DFT results

[r²SCAN+U, at the ground state's structure] Rb2GdThO3N (#6): predicted Ce³⁺ 5d level position below the host CBM = 0.12 eV